{"formula": "In5GaP2Sb4", "sg": "No. 8", "xc": "PET-MAD-S 1.6 (machine-learned potential)", "volume of the conventional unit cell (24 atoms) [Å³]": 733.3}